crystal	space group	case	functional	remark	result
La2PdAl	P4/mmm, no. 123	-	OFR2	-	cell volume per atom 25.2 A^3/atom
lanthanum niobate (LaNbO4)	I41/a, no. 88	lanthanum vacancy (VLa)	r²SCAN with HSE06 band edges	further charges may be stable	(2−/3−) level relative to the valence band maximum 1.50 eV; (2−/3−) level's depth below the conduction band minimum 4.27 eV
BaSr5O2S4	Cm, no. 8	-	PBEsol	-	hole conductivity effective mass (directional harmonic mean) 0.628 m_e; shear modulus (VRH average) 29.64 GPa; Young's modulus E in the Hill approximation 75.59 GPa; highest Gamma-point phonon wavenumber of the calculated cell 328.3 1/cm; excess enthalpy over a mechanical mixture of P-3m1 Ba3OS2 and P-3m1 Sr3OS2 2.063 meV atom⁻¹; Poisson's ratio (Voigt–Reuss–Hill average) 0.275
Fm-3m NaCl(100) on top of I4/mmm K2MgH4(001), lattice match 2	-	-	r²SCAN+rVV10	-	work of separation W_sep 0.167 J/m^2; minimum atom–atom distance between film and substrate 2.67 angstrom; interface dipole Δ -0.0604 eV
Mn3Cr3Nb2O16	P1, no. 1	-	r²SCAN+U	-	magnetization 0.74 T
Mn2Fe3Pt3	R3m, no. 160	at p = 6 GPa	r²SCAN	-	mean density of states in a window of roughly ±0.4 eV centred on E_F 0.593 states/eV per atom; maximum local spin moment 3.713 μ_B
Y3AlO6	Cmc21, no. 36	-	HSE06	-	total (electronic + ionic) dielectric constant 13.3
amorphous Nb50La27Al23 oxide	-	-	r²SCAN+rVV10	a learned potential made the glass; this method failed its lab check; its conductivities tend to be low	κ_AF at 300 K 0.774 W/m-K; D_th at 300 K 0.346 mm²/s
AuSnBi	F-43m	-	PBEsol+SOC	-	lowest q = 0 optical phonon frequency ν_opt (minus sign if imaginary) 86.44 1/cm
Al4As2Se3	Imm2, no. 44	-	r²SCAN	-	mass density 3.75 g/cm³; energy relative to competing phases 6 meV atom⁻¹; cohesive energy E_c 3.91 eV per atom
NaTlO	Pmmn, no. 59	-	r²SCAN+rVV10	-	computed min. direct gap 1.51 eV; computed fundamental gap including spin–orbit effects 0.66 eV
CrV2MoO6	R3, no. 146	-	r²SCAN+U	-	gravimetric heat capacity at constant volume (298 K) 0.536 J g⁻¹ K⁻¹
Ba4AsOTe	Cmcm, no. 63	-	r²SCAN+rVV10	-	interband imaginary permittivity ε″ at 0.5 eV 9.6; interband imaginary permittivity ε″ at 0.75 eV 8.1; interband imaginary permittivity ε″ at 1 eV 7.3; interband imaginary permittivity ε″ at 1.25 eV 2.0; interband imaginary permittivity ε″ at 1.5 eV 1.3; interband imaginary permittivity ε″ at 2 eV 1.0
Y5RuSn2	Pnma	119Sn Mössbauer spectrum	r²SCAN	-	Sn isomer shift δ (vs. CaSnO3 or SnO2) 1.78 mm/s; quadrupole splitting (QS) at the Sn site -0.63 mm/s; main component V_zz of the EFG tensor at Sn 7.44 ×10²¹ V/m²; electric field gradient asymmetry η at the tin nucleus 0.34
Y3Mg3PdCuZn	P-6, no. 174	-	r²SCAN	-	Cu NQCC (absolute value) 4.95 MHz; highest ν_NQR(Cu) 2.48 MHz; main component V_zz of the EFG tensor at Zn 2.01 ×10²¹ V/m²; electric field gradient asymmetry η at the zinc nucleus 0.00; Zn NQCC (absolute value) 5.94 MHz; highest ν_NQR(Zn) 1.78 MHz
sodium hexafluorotitanate (Na2TiF6)	P321, no. 150	-	r²SCAN	-	total (electronic + ionic) dielectric constant 5.7
Rb2WCl4F2	C2/m, no. 12	-	r²SCAN+U+rVV10	-	energy offset ΔE to the next same-spin valence band 0.50 eV
BaPd4Si4	I4/m, no. 87	-	r²SCAN	-	avg. Bader vol. (Ba) 26.5 Å^3; avg. Bader vol. (Pd) 21.0 Å^3; avg. Bader vol. (Si) 13.6 Å^3
V3Fe4Ga	R-3m, no. 166	-	r²SCAN	-	magnetic moment 0.61 Bohr magnetons per atom
HoPd3S4	Pm-3n, no. 223	-	r²SCAN	-	interband imaginary permittivity ε″ at 0.5 eV 23; interband imaginary permittivity ε″ at 0.75 eV 8.1; interband imaginary permittivity ε″ at 1 eV 2.5; interband imaginary permittivity ε″ at 1.25 eV 4.5; interband imaginary permittivity ε″ at 1.5 eV 6.0; interband imaginary permittivity ε″ at 2 eV 15
BaPt2P3	P21/c, no. 14	T/K = 300	r²SCAN	-	percentage ratio of third-order to harmonic forces under classical thermal sampling 16; 4ph percentage of the scattering rate of heat-carrying modes 9; percentage of lattice thermal conductivity from wave-like tunnelling 6
Sr4Pt3Bi8	P-4m2, no. 115	-	r²SCAN+rVV10	-	width of the hyperbolic region 0.00 eV; ⟨ε_2^inter⟩ (800–2500 nm) 29
Ca3LaInO4	I4mm	-	r²SCAN	-	magnetic moment 0.00 Bohr magnetons per atom
SmLuO2(O2)	Cm, no. 8	-	r²SCAN	-	formation enthalpy -3.15 eV per atom
Li2ZnBr4	I-4	-	PBEsol	-	average electronic part of the relative permittivity 3.204; long-wavelength refractive index n_∞ averaged over polarisation directions 1.790; extraordinary minus ordinary refractive index 0.001
Ba3Al2	Cmmm, no. 65	-	r²SCAN	-	main component V_zz of the EFG tensor at Al -1.64 ×10²¹ V/m²; electric field gradient asymmetry η at the aluminum nucleus 0.57; Al NQCC (absolute value) 5.81 MHz; highest ν_NQR(Al) 1.65 MHz
SrCdAsH	P63mc, no. 186	-	r²SCAN	-	main component V_zz of the EFG tensor at As -8.83 ×10²¹ V/m²; electric field gradient asymmetry η at the arsenic nucleus 0.00; As NQCC (absolute value) 66.4 MHz; highest ν_NQR(As) 33.2 MHz; main component V_zz of the EFG tensor at H 0.32 ×10²¹ V/m²; electric field gradient asymmetry η at the hydrogen nucleus 0.00
a-Al–Si–O (23.9 at.% Al, 13.4 at.% Si and 62.7 at.% O)	-	-	r²SCAN+rVV10	a learned potential made the glass	ρ 2.817 g/cm³; modulus of elasticity 112.165 GPa; average cation coordination number 4.298; average nearest-neighbor bond length 1.741 angstrom; formation energy per atom (E_form) -3.090 eV per atom
La2Mn3Sb3O14	C2/m	-	r²SCAN+U	-	energy above hull (E_hull) 46 meV atom⁻¹; mass density 6.14 g/cm³; energy of formation including the spin-orbit interaction -2.309 eV per atom
Ir5Pt4	I4/mmm, no. 139	-	r²SCAN	metallic, and in good metals electrons carry most of the heat	Pugh's ratio B/G 2.32; longitudinal acoustic velocity 4.82 km s⁻¹; v_t 2.52 km s⁻¹; mean sound velocity v_m 2.82 km s⁻¹; θ_D 343 K; amorphous limit of the lattice thermal conductivity 0.91 W/m-K
In3AlSb4	I-42m, no. 121	(101)-oriented surface, terminated by half a layer of In, with Sb beneath, from the bulk band edges	r²SCAN+rVV10	-	surface electron affinity χ 4.08 eV
chalcopyrite silver aluminum telluride	-	-	r²SCAN+rVV10	-	energy above hull (E_hull) 0.0 meV atom⁻¹; cohesive energy E_c 3.38 eV per atom; mass density 5.36 g/cm³; energy of formation including the spin-orbit interaction -0.388 eV per atom